Calculated properties

Crystal; Symmetry; Case; Method; Remark; Result
MgCd2ZnSe4; I-4; Zn vacancy; r²SCAN+rVV10 with HSE06 band edges; further charges may be stable; "0–0 transition energy for electron capture starting from charge state -1 1.06 eV; relaxation energy for electron capture in charge state -1 0.51 eV; average phonon energy ⟨ħω⟩ for electron trapping at a defect of charge -1 18 meV; lower bound to the Huang-Rhys S factor for electron capture at a centre in charge state -1 28.6; classical nonradiative multiphonon (NMP) barrier for electron capture in charge state -1 0.15 eV; PL peak position for radiative electron capture by the -1 charge state 0.55 eV"
Cd2B2O5; P-1; Cd vacancy, site 2i at 0.23 0.35 0.09; r²SCAN with HSE06 band edges; further charges may be stable; "0–0 transition energy for electron capture starting from charge state -1 2.39 eV; relaxation energy for electron capture in charge state -1 1.21 eV; average phonon energy ⟨ħω⟩ for electron trapping at a defect of charge -1 82 meV; lower bound to the Huang-Rhys S factor for electron capture at a centre in charge state -1 14.8; classical nonradiative multiphonon (NMP) barrier for electron capture in charge state -1 0.29 eV; PL peak position for radiative electron capture by the -1 charge state 1.18 eV"
2H-molybdenum disulfide; P63/mmc; Na_Mo center; HSE; -; "ZPL energy for hole capture by the -2 charge state 0.97 eV; relaxation energy E_rel (hole capture, initial charge -2) 0.04 eV; free-to-bound emission peak (radiative hole capture, initial q = -2) 0.94 eV; emission FWHM at 300 K for hole capture in charge state -2 0.10 eV"
Zn2MoO4(TeO3); P21; V_O center, 2a position with (x, y, z) = (0.25, 0.99, 0.05); r²SCAN with HSE06 band edges; -; "ZPL energy for hole capture by the 0 charge state 2.60 eV; relaxation energy E_rel (hole capture, initial charge 0) 1.33 eV; mean energy of the phonons coupled to hole capture by a centre of charge 0 37 meV; ΔEb (classical, nonradiative hole capture, q = 0) 0.30 eV; free-to-bound emission peak (radiative hole capture, initial q = 0) 1.27 eV; emission FWHM at 300 K for hole capture in charge state 0 0.67 eV"
indium(III) telluride (In2Te3); I41md; V_In center; r²SCAN+rVV10 with HSE06 band edges; further charges may be stable; "0–0 transition energy for electron capture starting from charge state +1 1.18 eV; relaxation energy for electron capture in charge state +1 0.84 eV; average phonon energy ⟨ħω⟩ for electron trapping at a defect of charge +1 14 meV; lower bound to the Huang-Rhys S factor for electron capture at a centre in charge state +1 58.0; classical nonradiative multiphonon (NMP) barrier for electron capture in charge state +1 0.03 eV"
orthorhombic-I hafnium oxide; -; Ta_Hf center; HSE; -; "ZPL energy for hole capture by the 0 charge state 4.63 eV; relaxation energy E_rel (hole capture, initial charge 0) 0.88 eV; mean energy of the phonons coupled to hole capture by a centre of charge 0 78 meV; lower bound on the Huang–Rhys factor S for hole capture in charge state 0 11.2; ΔEb (classical, nonradiative hole capture, q = 0) 4.01 eV; free-to-bound emission peak (radiative hole capture, initial q = 0) 3.75 eV"
Pb2B2O5; P1; V_O center, 1a position with (x, y, z) = (0.9, 0.43, 0.41); r²SCAN with HSE06 band edges; further charges may be stable; "ZPL energy for hole capture by the 0 charge state 2.35 eV; relaxation energy E_rel (hole capture, initial charge 0) 0.92 eV; mean energy of the phonons coupled to hole capture by a centre of charge 0 37 meV; ΔEb (classical, nonradiative hole capture, q = 0) 0.55 eV; free-to-bound emission peak (radiative hole capture, initial q = 0) 1.43 eV; emission FWHM at 300 K for hole capture in charge state 0 0.55 eV"
SrTe3O8; P42/m; V_O center, 8k position, fractional coordinates 0.19, 0.59, 0.19; r²SCAN with HSE06 band edges; further charges may be stable; "0–0 transition energy for electron capture starting from charge state +2 2.09 eV; relaxation energy for electron capture in charge state +2 1.20 eV; average phonon energy ⟨ħω⟩ for electron trapping at a defect of charge +2 48 meV; lower bound to the Huang-Rhys S factor for electron capture at a centre in charge state +2 25.2; classical nonradiative multiphonon (NMP) barrier for electron capture in charge state +2 0.17 eV; PL peak position for radiative electron capture by the +2 charge state 0.89 eV"